Calculated properties

r2SCAN meta-GGA gives wurtzite-derived Zn2PN3 (temperature: 300 K) a frequency below which heat is carried (50%) of 70 cm-1 and a frequency below which heat is carried (90%) of 122 cm-1.